Computed values

## double perovskite Sr₂ZnTeO₆ (I4/m)
r2SCAN+U results
unit-cell volume (Z = 2): 251.2 Å³

## K3AsO3Se (P21/m)
r²SCAN results
unit-cell volume (16 atoms): 352.5 Å³
volume per atom: 22.03 Å³